Simulation summary

With the bands' velocities (r2SCAN, with PBEsol's spin-orbit correction), we obtain for Cu2Ta3 in I4/mmm a r²SCAN intraband plasma frequency with spin-orbit coupling correction, if any of 4.35 eV.